First-principles data

crystal	space group	method	result
rhombohedral ordered W0.5Mo0.5O3	R3, rhombohedral	r2SCAN+rVV10	lowest optical vibration 93 cm⁻¹; highest vibration at Γ, with the longitudinal shift 1039 cm⁻¹
LiTlTe	F-43m	r2SCAN+rVV10	lowest optical vibration 59 cm⁻¹; highest vibration at Γ, with the longitudinal shift 257 cm⁻¹
ZrBr2Cl2	Cmmm	r2SCAN+rVV10	lowest optical vibration 20 cm⁻¹; highest vibration at Γ, with the longitudinal shift 423 cm⁻¹
K2SiO3	Cmcm	r2SCAN+rVV10	lowest optical vibration 82 cm⁻¹; highest vibration at Γ, with the longitudinal shift 1098 cm⁻¹; total width of the hyperbolic ranges 334 cm⁻¹
La3Os4Ge16	I4/mmm	r2SCAN meta-GGA	lowest optical vibration 30 cm⁻¹; highest vibration at Γ, without the longitudinal shift 278 cm⁻¹; frequency of La in step with its own copies 66 cm⁻¹
orthorhombic BiSrLiSe3	Imm2, orthorhombic	r2SCAN+rVV10	lowest optical vibration -81 cm⁻¹; highest vibration at Γ, with the longitudinal shift 255 cm⁻¹
monoclinic AlNaSeS	Cc, monoclinic	r2SCAN+rVV10	lowest optical vibration 72 cm⁻¹; highest vibration at Γ, with the longitudinal shift 499 cm⁻¹; frequency of Na in step with its own copies 158 cm⁻¹
tetragonal SnCdNa2Te4	I-42m, tetragonal	r2SCAN+rVV10	lowest optical vibration 44 cm⁻¹; highest vibration at Γ, with the longitudinal shift 201 cm⁻¹; frequency of Na in step with its own copies 89 cm⁻¹
Ca(ClO2)2	Ccce	r2SCAN+rVV10	lowest optical vibration 125 cm⁻¹; highest vibration at Γ, with the longitudinal shift 891 cm⁻¹; total width of the hyperbolic ranges 184 cm⁻¹; lowest polar vibration 182 cm⁻¹
CuIn3I4	I-43m	r2SCAN+rVV10	lowest optical vibration -5 cm⁻¹; highest vibration at Γ, with the longitudinal shift 115 cm⁻¹
tetragonal BiRb3Br6	P4_2/m, tetragonal	r2SCAN+rVV10	lowest optical vibration 11 cm⁻¹; top vibration frequency 173 cm⁻¹
rhombohedral BiTlCs2Cl6	R-3, rhombohedral	r2SCAN+rVV10	lowest optical vibration 26 cm⁻¹; top vibration frequency 264 cm⁻¹
LiWO2N	Cc	r2SCAN+rVV10	lowest optical vibration 147 cm⁻¹; highest vibration at Γ, with the longitudinal shift 1106 cm⁻¹; total width of the hyperbolic ranges 647 cm⁻¹; lowest polar vibration 147 cm⁻¹
hexagonal LaBaTlBr6	P-6, hexagonal	r2SCAN+rVV10	lowest optical vibration 19 cm⁻¹; top vibration frequency 174 cm⁻¹
rhombohedral AgSbS2	R-3m, rhombohedral	r2SCAN+rVV10	lowest optical vibration 46 cm⁻¹; highest vibration at Γ, with the longitudinal shift 255 cm⁻¹; frequency of Ag in step with its own copies 70 cm⁻¹
monoclinic MoO3	P2_1, monoclinic	r2SCAN+rVV10	lowest optical vibration 154 cm⁻¹; highest vibration at Γ, with the longitudinal shift 1016 cm⁻¹